[DFT-r2SCAN] TiNi2Al3 [P4/mmm]: distance to the convex hull = 17 meV per atom, cohesive energy (E_coh) = 4.73 eV/atom, total DOS at the Fermi energy = 0.47 per eV per atom, unrenormalised electronic heat capacity coefficient = 6.60 mJ/(mol K²), theoretical density = 5.18 g cm⁻³
[PBEsol+DMFT] CsCl-type FeSi, (110) surface plane, 5.8 Å thin film: electronic specific-heat coefficient γ = 6.172 mJ/(mol K²)